tetragonal Sc2Ti2Ge2N(100) surface in I4/mmm, 10.0 Å film / r2SCAN+SOC / density of states within about 0.2 eV of the Fermi level: 0.825 states/eV per atom
hexagonal La3PdInS7 in P63 / HSE / calculated least direct gap: 1.07 eV
tetragonal Co5Zn2SiB2 in P4/mbm / r²SCAN / states at the Fermi level per eV per atom of its element (Co 3d): 0.37 / states at the Fermi level per eV per atom of its element (Zn 3d): 0.008 / states at the Fermi level per eV per atom of its element (Si 3p): 0.066 / states at the Fermi level per eV per atom of its element (B 2p): 0.060
monoclinic Cu2MgV2O8 in C2/m / r2SCAN+U / energy above hull: 21 meV/atom / density: 4.35 g/cm³